Task: estimate the r²SCAN+rVV10 result for amorphous indium silicon tin oxide (Si/(In+Si+Sn) = 0.19, Sn/(In+Si+Sn) = 0.06) (remark: a learned potential made the glass).
Answer: cv (harmonic, 500 K) 0.465 J/(g K) and cv (harmonic, 600 K) 0.481 J/(g K)

Task: estimate the r²SCAN+rVV10 result for amorphous Si59B41 oxynitride with 52% N (remark: a learned potential made the glass; the cells have voids).
Answer: cv (harmonic, 100 K) 0.219 J/(g K), cv (harmonic, 150 K) 0.376 J/(g K), cv (harmonic, 200 K) 0.519 J/(g K), cv (harmonic, 250 K) 0.647 J/(g K), cv (harmonic, 300 K) 0.757 J/(g K) and cv (harmonic, 400 K) 0.932 J/(g K)

Q: What does r²SCAN+rVV10 give for amorphous B50Si36Al8Ca6 oxide (remark: a learned potential made the glass)?
A: The cv (harmonic, 500 K) is 1.07 J/(g K) and the cv (harmonic, 600 K) is 1.15 J/(g K).

Task: estimate the r2SCAN result for amorphous Fe-Si-B-Zr-Cu (13 at.% Si, 9 at.% B, 3 at.% Zr and 1 at.% Cu, balance Fe) (remark: a learned potential made the glass).
Answer: cv (harmonic, 100 K) 0.238 J/(g K), cv (harmonic, 150 K) 0.335 J/(g K), cv (harmonic, 200 K) 0.391 J/(g K), cv (harmonic, 250 K) 0.424 J/(g K), cv (harmonic, 300 K) 0.446 J/(g K) and cv (harmonic, 400 K) 0.470 J/(g K)

Q: What does r²SCAN+rVV10 give for amorphous hafnium niobium lanthanum barium oxide (Nb/(Hf+Nb+La+Ba) = 0.22, La/(Hf+Nb+La+Ba) = 0.2, Ba/(Hf+Nb+La+Ba) = 0.1) (remark: a learned potential made the glass)?
A: The cv (harmonic, 500 K) is 0.367 J/(g K) and the cv (harmonic, 600 K) is 0.378 J/(g K).

Task: estimate the r²SCAN+rVV10 result for amorphous B54Si46 oxynitride with 25% N (remark: a learned potential made the glass).
Answer: cv (harmonic, 500 K) 1.09 J/(g K) and cv (harmonic, 600 K) 1.18 J/(g K)

Task: estimate the r²SCAN+rVV10 result for amorphous Ge-S-Si-Sb (30 at.% S, 11 at.% Si and 9 at.% Sb, balance Ge) (remark: a learned potential made the glass).
Answer: cv (harmonic, 100 K) 0.234 J/(g K), cv (harmonic, 150 K) 0.300 J/(g K), cv (harmonic, 200 K) 0.338 J/(g K), cv (harmonic, 250 K) 0.361 J/(g K), cv (harmonic, 300 K) 0.375 J/(g K) and cv (harmonic, 400 K) 0.391 J/(g K)

Task: estimate the r2SCAN result for amorphous W-Mo (36 at.% Mo, balance W) (remark: a learned potential made the glass; some cells are partly ordered).
Answer: cv (harmonic, 500 K) 0.161 J/(g K) and cv (harmonic, 600 K) 0.162 J/(g K)

Q: What does r²SCAN+rVV10 give for amorphous Si50Ca40P10 oxide (remark: a learned potential made the glass)?
A: The cv (harmonic, 500 K) is 0.913 J/(g K) and the cv (harmonic, 600 K) is 0.962 J/(g K).

Task: estimate the r²SCAN+rVV10 result for amorphous Te-Si (21 at.% Si, balance Te) (remark: a learned potential made the glass).
Answer: cv (harmonic, 500 K) 0.229 J/(g K) and cv (harmonic, 600 K) 0.230 J/(g K)

Q: What does r²SCAN+rVV10 give for amorphous C-B-N (35 at.% B and 9 at.% N, balance C, density 2.720 g/cm³) (remark: a learned potential made the glass)?
A: The cv (harmonic, 500 K) is 1.39 J/(g K) and the cv (harmonic, 600 K) is 1.55 J/(g K).

Q: What does r²SCAN+rVV10 give for amorphous tin zinc tungsten gallium oxide (Zn/(Sn+Zn+W+Ga) = 0.22, W/(Sn+Zn+W+Ga) = 0.2, Ga/(Sn+Zn+W+Ga) = 0.07) (remark: a learned potential made the glass)?
A: The cv (harmonic, 100 K) is 0.164 J/(g K), the cv (harmonic, 150 K) is 0.239 J/(g K), the cv (harmonic, 200 K) is 0.297 J/(g K), the cv (harmonic, 250 K) is 0.340 J/(g K), the cv (harmonic, 300 K) is 0.373 J/(g K) and the cv (harmonic, 400 K) is 0.415 J/(g K).

Task: estimate the r²SCAN+rVV10 result for amorphous SiCaON (23.7 at.% Si, 17.1 at.% Ca, 48.5 at.% O and 10.7 at.% N) (remark: a learned potential made the glass).
Answer: cv (harmonic, 500 K) 0.906 J/(g K) and cv (harmonic, 600 K) 0.954 J/(g K)

Q: What does r2SCAN give for amorphous Ti-N (31 at.% N, balance Ti) (remark: a learned potential made the glass; some cells are partly ordered)?
A: The cv (harmonic, 500 K) is 0.613 J/(g K) and the cv (harmonic, 600 K) is 0.629 J/(g K).

Task: estimate the r2SCAN result for amorphous Co65Ni20P15 (remark: a learned potential made the glass; some cells are partly ordered).
Answer: cv (harmonic, 500 K) 0.440 J/(g K) and cv (harmonic, 600 K) 0.445 J/(g K)

Task: estimate the r²SCAN+rVV10 result for amorphous S-Ge-Te-P (32 at.% Ge, 18 at.% Te and 12 at.% P, balance S) (remark: a learned potential made the glass).
Answer: cv (harmonic, 500 K) 0.387 J/(g K) and cv (harmonic, 600 K) 0.391 J/(g K)